Simulation summary

CdHgTe2 in P3m1 / r2SCAN / cell volume: 141.8 Å³ / number of atoms in the cell: 4 / volume per atom: 35.45 Å³
Sb2Sn2Sr in P-3m1 / PBEsol / cell volume (5 atoms): 162.1 Å³
SeSn2Te in Pmc2_1 / vdW-DF-C09 / cell volume (8 atoms): 233.0 Å³ / volume per atom: 29.12 Å³
CrF6In3 in Fm-3m / r2SCAN+U / cell volume (40 atoms): 703.6 Å³
MgNNi in P4/mmm / PBEsol / cell volume: 34.20 Å³ / number of atoms in the cell: 3 / volume per atom: 11.40 Å³
Pu2Se6TiTl3 in C2/m / r2SCAN+rVV10 / cell volume (Z = 2): 667.4 Å³
EuCuAuGe2 in F222 / PBEsol / cell volume: 371.9 Å³ / number of formula units Z: 4
CrKNaO4 in P-3 / r2SCAN / cell volume (Z = 2): 232.5 Å³
AgI6LiPb2 in R3 / r2SCAN / cell volume (hexagonal axes, 30 atoms): 1147 Å³
Fe3MnN4 in P4mm / r2SCAN / cell volume (8 atoms): 73.20 Å³
tetragonal lead(II) titanate in P4mm / PBEsol / cell volume (5 atoms): 62.84 Å³
CuPt3 in Pmmm / r2SCAN-L / cell volume (4 atoms): 59.50 Å³